SevenNet-0 (machine-learned potential) predicts that rhombohedral Ba$_{2}$AuP [R3m, #160] has a cell volume (hexagonal axes, 12 atoms) of 466.2 Å³.
r2SCAN+rVV10 gives cubic CdPo [F-43m, #216] a cell volume of 301.6 Å³ and a number of atoms in the cell of 8.
SevenNet-l3i5 (machine-learned potential) predicts that tetragonal CuGa$_{3}$As$_{2}$Te$_{2}$ [P-4m2, #115] has a cell volume (Z = 1) of 207.0 Å³ and a volume per atom of 25.87 Å³.
r2SCAN predicts that tetragonal La$_{3}$RhSe$_{2}$ [I4/mmm, #139] has a cell volume of 339.0 Å³ and a number of atoms in the cell of 12.